Simulation summary

SnSi2 in I4/mmm; DFT (PBEsol); unit cell volume (6 atoms): 113.0 Å³
Rb2Fe2Ge2O7 in Cm; PBE+U; unit cell volume: 355.4 Å³; number of formula units Z: 2
Sr6SnPbO2 in Fm-3m; MACE-MPA-0 (machine-learned potential); conventional cell volume (40 atoms): 1109 Å³
Bi2InTeSe3Cl in Cm; PBEsol+D3; unit cell volume (Z = 2): 424.2 Å³
CoPtNi3Al3 in P4mm; HSE06 hybrid DFT; volume of the unit cell (Z = 1): 94.42 Å³
stannite Cu2ZnSiS4 in I-42m; HSE06 hybrid DFT; volume of the conventional unit cell (16 atoms): 291.9 Å³
Mo3S4Se2 in P3m1; r²SCAN+rVV10; conventional cell volume (9 atoms): 168.3 Å³
LaRh3Al2 in P6/mmm; DFT (PBEsol); unit cell volume: 102.6 Å³; number of formula units Z: 1; volume per atom: 17.10 Å³
RaWO4 in I41/a; r2SCAN meta-GGA; volume of the conventional unit cell: 431.5 Å³; number of atoms in the cell: 24
CuMg23Cd7InO32 in P1; r²SCANh; unit-cell volume (Z = 1): 817.9 Å³
YTaO4 (yttrium orthotantalate) in P-4m2; DFT (PBEsol); unit cell volume (Z = 1): 67.36 Å³; volume per atom: 11.23 Å³
Sr2ZnPBi in Cmc21; DFT (PBEsol); unit cell volume (Z = 4): 563.0 Å³
CaPd2GaGe in P4/nmm; r2SCAN meta-GGA; cell volume V (Z = 2): 187.2 Å³
C14H14Cl2N2OZn in P-1; r²SCAN+rVV10; unit-cell volume: 710.6 Å³; number of formula units Z: 2
CuNi3Sn2Sb in Cm; r2SCAN meta-GGA; conventional cell volume: 233.3 Å³; number of formula units Z: 2; volume per atom: 16.66 Å³
fcc niobium dihydride; r2SCAN meta-GGA; unit-cell volume (Z = 4): 93.96 Å³; volume per atom: 7.830 Å³
AgCuF3 in P-1; r2SCAN meta-GGA; conventional cell volume (Z = 4): 248.4 Å³; volume per atom: 12.42 Å³
Y6AlGaC2 in Fm-3m; DFT (PBEsol); unit cell volume: 897.3 Å³; number of formula units Z: 4; volume per atom: 22.43 Å³
CuNiTe4 in C2/m; r2SCAN meta-GGA; cell volume V: 284.0 Å³; number of atoms in the cell: 12; volume per atom: 23.67 Å³
Cd4Se3S in P-43m; Stillinger-Weber (force field); volume of the unit cell: 215.6 Å³; number of atoms in the cell: 8
HfTi5C3N3 in P4mm; r²SCAN+SOC; cell volume V (12 atoms): 122.9 Å³
Ti3Hf2Nb3Si8 in Pmm2; PET-OMat-S (machine-learned potential); unit cell volume: 258.4 Å³; number of atoms in the cell: 16
rock-salt titanium monocarbide; optB88-vdW; unit cell volume: 81.46 Å³; number of atoms in the cell: 8
rock-salt SnS in Fm-3m; r²SCAN+rVV10; unit cell volume: 193.0 Å³; number of formula units Z: 4